{"compound": "CuMnSb", "space_group": "I-4m2, No. 119", "method": "rSCAN", "magnetic moment [μB per formula unit]": 0.00}